Q: What does r2SCAN+U give for CuZn2WO6 [P21/c]?
A: The maximum sphere-projected spin moment is 0.69 μB and the total energy of the lowest non-AM ordering minus that of the lowest AM ordering is -7.8 meV per magnetic atom.

Task: estimate the DFT-r2SCAN result for NiPtAu2 [P4mm].
Answer: maximum sphere-projected spin moment 0.95 μB

Task: estimate the DFT-r2SCAN result for the iron rhodium arsenide FeRhAs4 [P2/m].
Answer: maximum sphere-projected spin moment 1.04 μB

Q: What does DFT-r2SCAN give for Ti2MnIr2AuGa2 [Pmm2]?
A: The maximum sphere-projected spin moment is 3.15 μB.

Task: estimate the DFT-r2SCAN result for the hafnium titanium antimonide HfTi3Sb2 [Pmc2_1].
Answer: maximum sphere-projected spin moment 0.47 μB

Q: What does DFT-r2SCAN give for HfCoIrZn intermetallic [F-43m]?
A: The maximum sphere-projected spin moment is 1.23 μB.

Task: estimate the DFT-r2SCAN result for Ti5In2Ga [I4/mmm].
Answer: maximum sphere-projected spin moment 0.58 μB and total energy of the lowest non-AM ordering minus that of the lowest AM ordering -14 meV per magnetic atom

Task: estimate the r2SCAN+rVV10 result for RbUI2Br8 [P-1].
Answer: maximum sphere-projected spin moment 1.20 μB